| Formula | Symmetry | Case | Functional | Lattice thermal conductivity within one 100 nm grain (a) [W/(m K)] | Lattice thermal conductivity within one 100 nm grain (b) [W/(m K)] | Lattice thermal conductivity within one 100 nm grain (c) [W/(m K)] |
|---|---|---|---|---|---|---|
| tetragonal CuIn2AsTe2 | I-4m2, no. 119 | at T = 300 K | r2SCAN+rVV10 | 4.8 | 4.8 | 2.7 |